NaAlGe (space group P4/nmm) by r²SCAN → average Bader charge of Na 0.82 e, average Bader charge of Al 1.64 e, average Bader charge of Ge -2.46 e
cubic RuFeMnGe (space group F-43m) by r²SCAN → average Bader charge of Mn 0.64 e, average Bader charge of Fe 0.11 e, average Bader charge of Ru -0.72 e, average Bader charge of Ge -0.02 e
orthorhombic Au3Cu3Pt2 (space group Immm) by r²SCAN → average Bader charge of Pt -0.24 e, average Bader charge of Cu 0.40 e, average Bader charge of Au -0.25 e
tetragonal calcium carbide (space group I4/mmm) by r²SCAN → average Bader charge of Ca 1.58 e, average Bader charge of C -0.79 e
monoclinic Li2Pd(OH)6·2H2O (space group P2_1/c) by r2SCAN+rVV10 → average Bader charge of Li 0.90 e, average Bader charge of Pd 1.58 e, average Bader charge of O -1.20 e, average Bader charge of H 0.62 e
hexagonal Ir3PuB2 (space group P6/mmm) by r²SCAN → average Bader charge of Pu 1.30 e, average Bader charge of Ir -0.49 e, average Bader charge of B 0.08 e
GaAlGe (space group F-43m) by r²SCAN → average Bader charge of Ga -0.31 e, average Bader charge of Al 1.31 e, average Bader charge of Ge -1.00 e
La2GeSe (space group C2/c) by r2SCAN+rVV10 → average Bader charge of La 1.59 e, average Bader charge of Ge -1.80 e, average Bader charge of Se -1.38 e